First-principles data

With PBEsol, we obtain for TaMo₅Ir₆ (Pmm2) a unit cell volume of 176.8 Å³ and a number of formula units Z of 1.
With PET-OMAD-S (machine-learned potential), we obtain for AuInSn (C2/m) a cell volume of 279.1 Å³, a number of atoms in the cell of 12 and a volume per atom of 23.26 Å³.
Calculations on Hf₆C₃ON₂ (C2/m) with r2SCAN yield a volume of the conventional unit cell (24 atoms) of 290.2 Å³.
With r2SCAN, we obtain for U₂CP (P6₃/mmc) a unit-cell volume (8 atoms) of 155.9 Å³.
Calculations on BaNi₂Si₂O₇ (I4/mmm) with HISS (remark: not the ground state) yield a conventional cell volume of 233.9 Å³, a number of formula units Z of 2 and a volume per atom of 9.744 Å³.
With PBEsol, we obtain for LISe (P4̄m2) a cell volume of 102.3 Å³ and a number of formula units Z of 1.
With PBEsol, we obtain for Ti₂NbMoAl₁₂ (P4/mmm) a unit cell volume of 245.7 Å³ and a number of formula units Z of 1.
With vdW-DF-cx, we obtain for pyrochlore lanthanum hafnium oxide a volume of the conventional unit cell (88 atoms) of 1236 Å³ and a volume per atom of 14.04 Å³.
Calculations on CdSn₂O₃ (C2/m) with r2SCAN yield a cell volume of 425.6 Å³ and a number of formula units Z of 4.
With r2SCAN+rVV10, we obtain for La₃TiSe₆ (Cmc2₁) a unit-cell volume (40 atoms) of 1180 Å³.
With HSE06+D3, we obtain for HRhS₂ (Pmn2₁) a unit cell volume of 126.2 Å³ and a number of atoms in the cell of 8.
With HSE06, we obtain for Rb₂Cu₂ThS₄ (C2/m) a cell volume V of 444.4 Å³, a number of atoms in the cell of 18 and a volume per atom of 24.69 Å³.
Calculations on WMoSe₂Te₂ (P6̄m2) with rev-vdW-DF2 yield a unit cell volume of 137.3 Å³, a number of formula units Z of 1 and a volume per atom of 22.89 Å³.
Calculations on SnSi5C2Ge4 (Cm) with r2SCAN yield a volume of the conventional unit cell of 435.9 Å³ and a number of atoms in the cell of 24.
Calculations on LaFI2 (R3m) with r2SCAN+D3(BJ) yield a volume of the conventional unit cell (hexagonal axes, Z = 3) of 376.0 Å³.
With HSE06, we obtain for SrAg₂SiSe₄ (I222) a cell volume V of 406.7 Å³ and a number of formula units Z of 2.
With r2SCAN, we obtain for CaMn₆P₄ (P6̄m2) a cell volume V (Z = 1) of 161.0 Å³ and a volume per atom of 14.64 Å³.
Calculations on NiCu₆Zn (P4/mmm) with optPBE-vdW yield a unit cell volume of 97.72 Å³ and a number of formula units Z of 1.
With PBE, we obtain for MnFe₂Si (R3̄m) (remark: doubtful) a unit cell volume (hexagonal axes) of 131.0 Å³ and a number of atoms in the cell of 12.
With HSE06, we obtain for Sr₂ScIn₃O₈ (R3̄m) a unit cell volume (hexagonal axes, 42 atoms) of 624.1 Å³ and a volume per atom of 14.86 Å³.
Calculations on SrPbBi (P63/mmc) with r2SCAN yield a volume of the unit cell (Z = 2) of 209.1 Å³.
Calculations on Tc₅Si₃ (I4/mcm) with r2SCAN yield a unit cell volume (32 atoms) of 425.0 Å³ and a volume per atom of 13.28 Å³.
Calculations on La₂CuAl₆Si₄ (R3̄m) with PET-OMAD-S (machine-learned potential) yield a unit cell volume (hexagonal axes, Z = 3) of 772.5 Å³ and a volume per atom of 19.81 Å³.
With r2SCAN+rVV10, we obtain for HgPt₂Te₃ (P3̄m1) a unit cell volume of 295.7 Å³ and a number of atoms in the cell of 12.